Calculated properties

Ir2MnPt in P4/mmm, no. 123 was studied in DFT-r2SCAN, where its magnetic moment equals 0.00 μ_B/atom.

Within DFT-r2SCAN, FeSi2 in P4/mmm (remark: the magnetic order is undecided) is found to have a magnetic moment of 0.05 μ_B/atom.

PdPaBr6 in C2/m was studied in r²SCAN+rVV10, where its magnetic moment equals 0.00 μ_B/atom.

Within mBJ, BiFeNa2O4 in P2/m, no. 10 is found to have a magnetic moment of 0.00 μ_B/atom.